formula  symmetry  theory  result
Cu2GeTeS2  Cc  r²SCAN  unit cell volume (Z = 4) 501.6 Å³
AgCo3  Pm-3m  MACE-MPA-0 (machine-learned potential)  unit cell volume (4 atoms) 50.52 Å³
TaNbSe$_5$  Pmm2  GGA-PBEsol  unit cell volume (Z = 2) 432.0 Å³; volume per atom 30.86 Å³
Bi8Rh8O27  P-4m2  r²SCAN  unit cell volume 531.9 Å³; number of atoms in the cell 43
Tl$_2$VSCl$_5$  I4mm  GGA-PBEsol  unit cell volume (18 atoms) 432.3 Å³
TiTa3C  P21/m  r²SCAN  unit cell volume (Z = 4) 311.0 Å³
CsAgOsO$_4$  I$\bar{4}$  r²SCAN  unit cell volume 320.0 Å³; number of atoms in the cell 14
hcp Ta  -  SCAN  unit cell volume (2 atoms) 36.17 Å³
ZnN  F-43m  GGA-PBEsol  unit cell volume 91.67 Å³; number of atoms in the cell 8; volume per atom 11.46 Å³
rutile MgF$_2$  -  PBE+U  unit cell volume (6 atoms) 69.80 Å³
TiCo  Pm$\bar{3}$m  GGA-PBEsol  unit cell volume 25.35 Å³; number of atoms in the cell 2
C8H14I2N2  Cmce  r2SCAN+rVV10  unit cell volume (Z = 4) 1171 Å³
NiPdAg4  Pmmm  SevenNet-0 (machine-learned potential)  unit cell volume (6 atoms) 97.38 Å³
HgCd$_5$S$_2$Te$_4$  P3m1  r²SCAN  unit cell volume (12 atoms) 382.4 Å³
MgCdSe2  Pmn21  r2SCAN+rVV10  unit cell volume 200.7 Å³; number of atoms in the cell 8
Ti$_2$InGa  P4/mmm  GGA-PBEsol  unit cell volume (4 atoms) 67.03 Å³